First-principles data

When K2SeSO5 (P1) is calculated with DFT (r2SCAN), the lowest zone-centre optic mode frequency (negative when imaginary) is 58.29 cm^-1. When CsRb2Br3 (P-3m1) is calculated with DFT (PBEsol), the lowest zone-centre optic mode frequency (negative when imaginary) is 41.86 cm^-1, the average electronic part of the relative permittivity is 2.616, the long-wavelength index of refraction (isotropic average) is 1.617 and the signed birefringence (nε − nω) is 0.002. We ran DFT (PBEsol) on MgTiNiCu (F-43m) and found that its lowest zone-centre optic mode frequency (negative when imaginary) is 115.3 cm^-1, its electron-phonon interaction constant lambda is 0.432 and its electronic mean free path ℓ at room temperature is 3.580 nm. We ran PET-OMat-S (machine-learned potential) on Mg2HgZnTe4 (R3m) and found that its lowest zone-centre optic mode frequency (negative when imaginary) is 22.08 cm^-1. We ran DFT (PBEsol) on Au2CdSiSe2Te2 (C2) and found that its lowest zone-centre optic mode frequency (negative when imaginary) is 27.13 cm^-1. When CH6BF4N3 (R3m) is calculated with rVV10, the lowest zone-centre optic mode frequency (negative when imaginary) is 70.65 cm^-1. When SrAuIn2Ge (I4mm) is calculated with BEEF-vdW, the lowest zone-centre optic mode frequency (negative when imaginary) is 42.61 cm^-1. When MgSc2O (R-3m) is calculated with DFT (PBEsol), the lowest zone-centre optic mode frequency (negative when imaginary) is 126.3 cm^-1, the phonon-limited basal-plane resistivity at room temperature is 44.23 μΩ-cm, the phonon-limited resistivity along the c axis at room temperature is 63.10 μΩ-cm, the electron-phonon interaction constant lambda is 0.363 and the electronic mean free path ℓ at room temperature is 5.155 nm. We ran HSE12s on Nb4AsP3 (C2) and found that its lowest zone-centre optic mode frequency (negative when imaginary) is 155.2 cm^-1. We ran DFT (PBEsol) on SrMg2PtSi (I4mm) and found that its lowest zone-centre optic mode frequency (negative when imaginary) is 91.80 cm^-1. We ran PET-OMat-S (machine-learned potential) on SrCdSn2P4 (I-4) and found that its lowest zone-centre optic mode frequency (negative when imaginary) is 44.92 cm^-1. When CaMn2Bi2 (P-3m1) is calculated with DFT (r2SCAN) (remark: not the ground state), the lowest zone-centre optic mode frequency (negative when imaginary) is 49.69 cm^-1. When Cu2GeSiAs4 (I-42m) is calculated with DFT (PBEsol), the lowest zone-centre optic mode frequency (negative when imaginary) is 79.19 cm^-1. When double perovskite tricalcium tungstate ((100) in-plane biaxial strain of +2.4%) is calculated with DFT (r2SCAN), the lowest zone-centre optic mode frequency (negative when imaginary) is 76.63 cm^-1. We ran hybrid DFT (HSE06) on C15 NbCo2 (+3% (001) biaxial strain, out-of-plane dimension fixed) and found that its lowest zone-centre optic mode frequency (negative when imaginary) is -86.40 cm^-1. We ran hybrid DFT (HSE06) on Ga3AlPAs3 (P3m1) and found that its lowest zone-centre optic mode frequency (negative when imaginary) is 53.25 cm^-1. We ran MACE-MPA-0 (machine-learned potential) on InNbO3 (R3m) and found that its lowest zone-centre optic mode frequency (negative when imaginary) is 81.85 cm^-1. We ran WC on SrAl2C2 (P-3m1) and found that its lowest zone-centre optic mode frequency (negative when imaginary) is 144.3 cm^-1. We ran DFT (r2SCAN) on Cs3LaLu2S6 (Cm) and found that its lowest zone-centre optic mode frequency (negative when imaginary) is 52.47 cm^-1, its average electronic part of the relative permittivity is 4.600 and its long-wavelength index of refraction (isotropic average) is 2.145. We ran DFT (r2SCAN) on Al5C3N (P6_3mc) and found that its lowest zone-centre optic mode frequency (negative when imaginary) is 84.45 cm^-1, its average electronic part of the relative permittivity is 6.477 and its long-wavelength index of refraction (isotropic average) is 2.545. When MgHgGe2As4 (I-4) (+2.4% uniaxial strain along [001]) is calculated with PET-OMAD-S (machine-learned potential), the lowest zone-centre optic mode frequency (negative when imaginary) is 31.09 cm^-1. We ran DFT (r2SCAN) on Rb2NbF4 (I4/mmm) and found that its lowest zone-centre optic mode frequency (negative when imaginary) is 22.36 cm^-1. We ran DFT (PBEsol) on Ba5P4 (Cmce) and found that its lowest zone-centre optic mode frequency (negative when imaginary) is 25.17 cm^-1. We ran DFT (r2SCAN) on RhPdO2 (R-3m) (-2% uniaxial strain along [11-20]) and found that its lowest zone-centre optic mode frequency (negative when imaginary) is 142.2 cm^-1. When WSSe (R3m) (+0.5% biaxial strain in the (0001) plane) is calculated with BEEF-vdW, the lowest zone-centre optic mode frequency (negative when imaginary) is 194.1 cm^-1. When LaInSe2 (R3m) (using the YInSe2 cell parameters) is calculated with hybrid DFT (HSE06), the lowest zone-centre optic mode frequency (negative when imaginary) is 51.62 cm^-1. When Li2SrGeS4 (I-42m) is calculated with DFT (r2SCAN), the lowest zone-centre optic mode frequency (negative when imaginary) is 107.3 cm^-1, the lattice thermal conductivity (κxx + κyy + κzz)/3 at room temperature is 3.277 W/m·K, the κL perpendicular to c at room temperature is 3.500 W/m·K, the c-axis lattice thermal conductivity at room temperature is 2.831 W/m·K and the Tr(κL)/3 at room temperature with zero isotopic mass variance is 3.319 W/m·K. We ran DFT (PBEsol) on Ti3Ag2NiGaAl2 (Amm2) and found that its lowest zone-centre optic mode frequency (negative when imaginary) is 90.87 cm^-1. We ran DFT (PBEsol) on TiTa2N (P4/nmm) and found that its lowest zone-centre optic mode frequency (negative when imaginary) is 70.93 cm^-1, its phonon-limited basal-plane resistivity at room temperature is 22.19 μΩ-cm, its phonon-limited resistivity along the c axis at room temperature is 75.07 μΩ-cm, its electron-phonon interaction constant lambda is 0.508 and its electronic mean free path ℓ at room temperature is 4.504 nm. When CsYS2 (R-3m) is calculated with DFT (PBEsol), the lowest zone-centre optic mode frequency (negative when imaginary) is 63.39 cm^-1, the average electronic part of the relative permittivity is 5.226, the long-wavelength index of refraction (isotropic average) is 2.286 and the signed birefringence (nε − nω) is -0.151. When Nb3CuAu2Zn6 (Cmmm) (uniaxially strained by -2.4% along [010]) is calculated with CHGNet 0.3.0 (machine-learned potential), the lowest zone-centre optic mode frequency (negative when imaginary) is 23.13 cm^-1. We ran PET-OMat-S (machine-learned potential) on Ti2ZrAl6 (P6/mmm) and found that its lowest zone-centre optic mode frequency (negative when imaginary) is 105.2 cm^-1.